MACE-MPA-0 (machine-learned potential) run on PbHgS2 (space group #166) finished: volume of the unit cell (hexagonal axes, Z = 3) = 287.2 Å³
GGA-PBEsol run on Sr2AuAs (space group #225) finished: volume of the unit cell (Z = 4) = 423.3 Å³
GGA-PBE run on HfTi2GeO8 (space group #21) finished: volume of the unit cell (24 atoms) = 294.5 Å³, volume per atom = 12.27 Å³
r2SCAN+rVV10 run on BaS (space group #194) finished: volume of the unit cell = 128.4 Å³, number of atoms in the cell = 4, volume per atom = 32.10 Å³
HISS+SOC run on Ca2HgPb (space group #225) finished: volume of the unit cell = 458.6 Å³, number of atoms in the cell = 16
DFT-LDA run on KAuTe (space group #194) finished: volume of the unit cell (Z = 2) = 173.5 Å³
PET-OMAD-S (machine-learned potential) run on KTlI2 (space group #12) finished: volume of the unit cell (Z = 2) = 335.1 Å³, volume per atom = 41.88 Å³
GGA-PBEsol run on TiIrRhAl (space group #119) finished: volume of the unit cell = 111.7 Å³, number of atoms in the cell = 8
GGA-PBEsol run on ordered Mg0.5Cd0.5S (space group #115) finished: volume of the unit cell = 94.48 Å³, number of atoms in the cell = 4
r²SCAN run on CeB2C2 (space group #140) finished: volume of the unit cell = 222.4 Å³, number of atoms in the cell = 20
HSEsol run on Nb2Au3 (space group #71) finished: volume of the unit cell (10 atoms) = 168.4 Å³
r²SCAN run on TlB6 (space group #221) finished: volume of the unit cell = 76.30 Å³, number of formula units Z = 1, volume per atom = 10.90 Å³
r2SCAN+U run on CsCoO2 (space group #33) finished: volume of the unit cell (16 atoms) = 289.3 Å³
HSE06+D3 run on Bi2Sb2Te3S3 (space group #6) finished: volume of the unit cell (10 atoms) = 299.8 Å³, volume per atom = 29.98 Å³
PBE+D3(BJ) run on Hg2BiBr (space group R3m) finished: volume of the unit cell (hexagonal axes) = 444.6 Å³, number of formula units Z = 3, volume per atom = 37.05 Å³
PET-OMat-S (machine-learned potential) run on PdSe2 (space group Pa-3) finished: volume of the unit cell = 247.8 Å³, number of atoms in the cell = 12